Computed values

fluorite-type radium fluoride, electrons as charge carriers | HSE06+SOC | maximum power factor per unit relaxation time (PF/τ) at room temperature 2.7 ×10¹⁰ W/(m K² s) | maximum power factor per unit relaxation time (PF/τ) at 600 K 7.6 ×10¹⁰ W/(m K² s) | maximum power factor per unit relaxation time (PF/τ) at 900 K 14 ×10¹⁰ W/(m K² s)
CaAlH5 (P21/c), electrons | HSE06+SOC | maximum power factor per unit relaxation time (PF/τ) at 600 K 10 ×10¹⁰ W/(m K² s) | maximum power factor per unit relaxation time (PF/τ) at 900 K 15 ×10¹⁰ W/(m K² s)
rubidium samarium sulfide (RbSmS$_{2}$) (R$\bar{3}$m, no. 166), electrons as charge carriers | HSE06 | maximum power factor per unit relaxation time (PF/τ) at room temperature 12 ×10¹⁰ W/(m K² s) | maximum power factor per unit relaxation time (PF/τ) at 600 K 33 ×10¹⁰ W/(m K² s) | maximum power factor per unit relaxation time (PF/τ) at 900 K 58 ×10¹⁰ W/(m K² s)
half-Heusler yttrium platinum antimonide, valence-band holes | r²SCAN+SOC (remark: The undoped crystal's own electrons and holes change the coefficient by 10 μV/K or more up to 10¹⁸ per cm³ at 600 K and up to 10¹⁹ at 900 K, and the second set's often at heavier doping and lower temperature too. Those values hang on the gap, and on giving electrons and holes the same relaxation time. HSE06 gives these bands a gap of 0.58 eV) | highest power factor normalised by the relaxation time at 900 K with a Seebeck coefficient of magnitude no less than 100 microvolts per K 21 ×10¹⁰ W/(m K² s)
zinc tin oxide (ZnSnO$_{2}$) (C2/m, no. 12), valence-band holes | r²SCAN+SOC | maximum power factor per unit relaxation time (PF/τ) at room temperature 14 ×10¹⁰ W/(m K² s) | maximum power factor per unit relaxation time (PF/τ) at 600 K 22 ×10¹⁰ W/(m K² s) | maximum power factor per unit relaxation time (PF/τ) at 900 K 32 ×10¹⁰ W/(m K² s)
potassium mercury arsenide (KHgAs) (P6$_{3}$/mmc, no. 194), electrons as charge carriers | r²SCAN+SOC (remark: The undoped crystal's own electrons and holes change the coefficient by 10 μV/K or more up to 10¹⁹ per cm³ at 300 K, up to 10¹⁹ at 600 K and up to 10²⁰ at 900 K, and the second set's often at heavier doping and lower temperature too. Those values hang on the gap, and on giving electrons and holes the same relaxation time. r2SCAN usually makes a gap too narrow) | highest power factor normalised by the relaxation time at room temperature with a Seebeck coefficient of magnitude no less than 100 microvolts per K 5.1 ×10¹⁰ W/(m K² s) | highest power factor normalised by the relaxation time at 600 K with a Seebeck coefficient of magnitude no less than 100 microvolts per K 15 ×10¹⁰ W/(m K² s) | highest power factor normalised by the relaxation time at 900 K with a Seebeck coefficient of magnitude no less than 100 microvolts per K 20 ×10¹⁰ W/(m K² s)
ordered BeTe$_{0.6}$Se$_{0.4}$ (I$\bar{4}$m2, no. 119), electrons as charge carriers | HSE06+SOC | maximum power factor per unit relaxation time (PF/τ) at room temperature 6.5 ×10¹⁰ W/(m K² s) | maximum power factor per unit relaxation time (PF/τ) at 600 K 19 ×10¹⁰ W/(m K² s) | maximum power factor per unit relaxation time (PF/τ) at 900 K 36 ×10¹⁰ W/(m K² s)
Ba3Sc2O5Se (P4/mmm), electrons | HSE06+SOC | highest power factor normalised by the relaxation time at room temperature with a Seebeck coefficient of magnitude no less than 100 microvolts per K 3.6 ×10¹⁰ W/(m K² s)
2H-indium arsenide, electrons as charge carriers | HSE06+SOC | maximum power factor per unit relaxation time (PF/τ) at room temperature 0.64 ×10¹⁰ W/(m K² s) | maximum power factor per unit relaxation time (PF/τ) at 600 K 1.8 ×10¹⁰ W/(m K² s) | maximum power factor per unit relaxation time (PF/τ) at 900 K 3.4 ×10¹⁰ W/(m K² s)
ordered Bi$_{2}$Se$_{2.5}$S$_{0.5}$ (C2/m, no. 12), electrons as charge carriers | HSE06+SOC | maximum power factor per unit relaxation time (PF/τ) at room temperature 6.2 ×10¹⁰ W/(m K² s) | maximum power factor per unit relaxation time (PF/τ) at 600 K 17 ×10¹⁰ W/(m K² s) | maximum power factor per unit relaxation time (PF/τ) at 900 K 27 ×10¹⁰ W/(m K² s)
GeSb$_{2}$Te$_{4}$ (GST124) (R3m, no. 160), electrons as charge carriers | r²SCAN+SOC (remark: The undoped crystal's own electrons and holes change the coefficient by 10 μV/K or more up to 10¹⁹ per cm³ at 300 K, up to 10²⁰ at 600 K and up to 10²⁰ at 900 K, and the second set's often at heavier doping and lower temperature too. Those values, of which some even have their sign reversed, hang on the overlap, and on giving electrons and holes the same relaxation time. r2SCAN can close a real gap. HSE06 gives these bands no gap) | maximum power factor per unit relaxation time (PF/τ) at room temperature 18 ×10¹⁰ W/(m K² s) | maximum power factor per unit relaxation time (PF/τ) at 600 K 35 ×10¹⁰ W/(m K² s) | maximum power factor per unit relaxation time (PF/τ) at 900 K 45 ×10¹⁰ W/(m K² s)
Au$_{2}$B$_{2}$SeS$_{3}$ (C2, no. 5), valence-band holes | HSE06+SOC | highest power factor normalised by the relaxation time at room temperature with a Seebeck coefficient of magnitude no less than 100 microvolts per K 3.6 ×10¹⁰ W/(m K² s)
MoO$_{2}$F$_{2}$ (molybdenum difluoride dioxide) (Cmcm, no. 63), electrons as charge carriers | HSE06+SOC | maximum power factor per unit relaxation time (PF/τ) at room temperature 14 ×10¹⁰ W/(m K² s) | maximum power factor per unit relaxation time (PF/τ) at 600 K 34 ×10¹⁰ W/(m K² s) | maximum power factor per unit relaxation time (PF/τ) at 900 K 56 ×10¹⁰ W/(m K² s)
Na$_{2}$ZnSi$_{2}$O$_{6}$ (Fdd2, no. 43), valence-band holes | r²SCAN+SOC (remark: The holes are so heavy that they may hop rather than move in bands, which the calculation assumes) | maximum power factor per unit relaxation time (PF/τ) at room temperature 8.7 ×10¹⁰ W/(m K² s) | maximum power factor per unit relaxation time (PF/τ) at 600 K 9.8 ×10¹⁰ W/(m K² s) | maximum power factor per unit relaxation time (PF/τ) at 900 K 9.0 ×10¹⁰ W/(m K² s)
Bi2Cu2O2TeSe (P4mm), holes | r²SCAN+SOC (remark: The undoped crystal's own electrons and holes change the coefficient by 10 μV/K or more up to 10²⁰ per cm³ at 300 K, up to 10²⁰ at 600 K and up to 10²¹ at 900 K, and the second set's often at heavier doping and lower temperature too. Those values, of which some even have their sign reversed, hang on the gap, and on giving electrons and holes the same relaxation time. r2SCAN can close a real gap. HSE06 gives these bands a gap of 0.24 eV) | maximum power factor per unit relaxation time (PF/τ) at room temperature 35 ×10¹⁰ W/(m K² s) | maximum power factor per unit relaxation time (PF/τ) at 600 K 50 ×10¹⁰ W/(m K² s) | maximum power factor per unit relaxation time (PF/τ) at 900 K 51 ×10¹⁰ W/(m K² s)
Mg$_{3}$TeO$_{6}$ (magnesium orthotellurate) (R$\bar{3}$, no. 148), valence-band holes | r²SCAN+SOC (remark: The holes are so heavy that they may hop rather than move in bands, which the calculation assumes) | maximum power factor per unit relaxation time (PF/τ) at room temperature 14 ×10¹⁰ W/(m K² s) | maximum power factor per unit relaxation time (PF/τ) at 600 K 18 ×10¹⁰ W/(m K² s) | maximum power factor per unit relaxation time (PF/τ) at 900 K 19 ×10¹⁰ W/(m K² s)
Cu$_{2}$In$_{2}$SeS$_{3}$ (C2, no. 5), valence-band holes | r²SCAN+SOC (remark: The undoped crystal's own electrons and holes change the coefficient by 10 μV/K or more up to 10¹⁹ per cm³ at 600 K and up to 10²⁰ at 900 K, and the second set's often at heavier doping and lower temperature too. Those values, of which some even have their sign reversed, hang on the gap, and on giving electrons and holes the same relaxation time. r2SCAN usually makes a gap too narrow. HSE06 gives these bands a gap of 1.09 eV) | maximum power factor per unit relaxation time (PF/τ) at room temperature 16 ×10¹⁰ W/(m K² s) | maximum power factor per unit relaxation time (PF/τ) at 600 K 43 ×10¹⁰ W/(m K² s) | maximum power factor per unit relaxation time (PF/τ) at 900 K 63 ×10¹⁰ W/(m K² s)
strontium cadmium arsenide (SrCd$_{2}$As$_{2}$) (P$\bar{3}$m1, no. 164), electrons as charge carriers | HSE06+SOC | highest power factor normalised by the relaxation time at room temperature with a Seebeck coefficient of magnitude no less than 100 microvolts per K 1.3 ×10¹⁰ W/(m K² s) | highest power factor normalised by the relaxation time at 600 K with a Seebeck coefficient of magnitude no less than 100 microvolts per K 11 ×10¹⁰ W/(m K² s) | highest power factor normalised by the relaxation time at 900 K with a Seebeck coefficient of magnitude no less than 100 microvolts per K 21 ×10¹⁰ W/(m K² s)
hexagonal hafnium diboride, electrons as charge carriers | HSE06+SOC | maximum power factor per unit relaxation time (PF/τ) at room temperature 4.9 ×10¹⁰ W/(m K² s) | maximum power factor per unit relaxation time (PF/τ) at 600 K 19 ×10¹⁰ W/(m K² s) | maximum power factor per unit relaxation time (PF/τ) at 900 K 42 ×10¹⁰ W/(m K² s)
Sr$_{3}$GeO (Imma, no. 74), valence-band holes | r²SCAN+SOC (remark: The undoped crystal's own electrons and holes change the coefficient by 10 μV/K or more up to 10¹⁸ per cm³ at 600 K and up to 10¹⁹ at 900 K, and the second set's often at heavier doping and lower temperature too. Those values hang on the gap, and on giving electrons and holes the same relaxation time. r2SCAN usually makes a gap too narrow. HSE06 gives these bands a gap of 0.56 eV) | highest power factor normalised by the relaxation time at room temperature with a Seebeck coefficient of magnitude no less than 100 microvolts per K 4.4 ×10¹⁰ W/(m K² s)
AgScP$_{2}$Se$_{6}$ (P$\bar{3}$1c, no. 163), electrons as charge carriers | HSE06+SOC | maximum power factor per unit relaxation time (PF/τ) at room temperature 14 ×10¹⁰ W/(m K² s) | maximum power factor per unit relaxation time (PF/τ) at 600 K 23 ×10¹⁰ W/(m K² s) | maximum power factor per unit relaxation time (PF/τ) at 900 K 27 ×10¹⁰ W/(m K² s)
La$_{2}$Zr$_{2}$O$_{7}$ (lanthanum zirconate) (Fd$\bar{3}$m, no. 227), electrons as charge carriers | r²SCAN+SOC | highest power factor normalised by the relaxation time at room temperature with a Seebeck coefficient of magnitude no less than 100 microvolts per K 4.0 ×10¹⁰ W/(m K² s)
strontium gold antimonide (Sr$_{2}$AuSb) (Fm$\bar{3}$m, no. 225), electrons as charge carriers | HSE06+SOC | highest power factor normalised by the relaxation time at room temperature with a Seebeck coefficient of magnitude no less than 100 microvolts per K 39 ×10¹⁰ W/(m K² s)
HgCdTe2 (Cm), electrons | HSE06+SOC | maximum power factor per unit relaxation time (PF/τ) at room temperature 0.80 ×10¹⁰ W/(m K² s) | maximum power factor per unit relaxation time (PF/τ) at 600 K 2.3 ×10¹⁰ W/(m K² s) | maximum power factor per unit relaxation time (PF/τ) at 900 K 4.2 ×10¹⁰ W/(m K² s)